DFT results

W3P2N (space group R32) by PBEsol => cell volume V (hexagonal axes) 233.2 Å³, number of atoms in the cell 18
fluorite-type cobalt disilicide (space group Fm-3m) by PET-OMAD-S (machine-learned potential) => unit cell volume (Z = 4) 150.0 Å³
LaYSi2O7 (space group C2) by PBEsol => volume of the unit cell (22 atoms) 300.1 Å³
Cd3Fe9O16 (space group Cc) by r2SCAN+U => volume of the unit cell 1304 Å³, number of atoms in the cell 112
RuNiSi2 (space group Pmn21) by PBEsol => volume of the conventional unit cell (8 atoms) 102.0 Å³
Eu4Bi2O (space group I4/mmm) by PBEsol => unit cell volume (14 atoms) 388.5 Å³
Rb2KGaCl6 (space group P-3m1) by r2SCAN+rVV10 => unit cell volume 320.1 Å³, number of atoms in the cell 10
Pr2Co15Al2 (space group R-3m) by r2SCAN => unit-cell volume (hexagonal axes, Z = 3) 757.5 Å³